Calculated properties

Formula, Space group, Case, Functional, Remark, Defect formation energy at the valence band maximum (q = +2) [eV], Defect formation energy at the valence band maximum (q = 0) [eV]
ZnCa₅O₆, C2/m, "interstitial Zn (Znᵢ), at the chemical potential limit most favorable to the defect", r²SCAN with HSE06 band edges, further charges may be stable, -3.46, 3.85